Computed values

Compound; Space group; Functional; Remark; Result
AuRh3La4; Pmm2, orthorhombic; r2SCAN; -; "unit-cell volume 197.2 Å³; number of atoms in the cell 8"
TiVN; P21/c; SevenNet-l3i5 (machine-learned potential); -; "unit-cell volume 137.3 Å³; number of formula units Z 4"
Ca2LaRuO6; P-1; HSE06; doubtful; "unit-cell volume 138.2 Å³; number of formula units Z 1"
RuMo2Ti2; I4/mmm, tetragonal; r2SCAN+D3(BJ)-ATM; -; "unit-cell volume 150.5 Å³; number of formula units Z 2"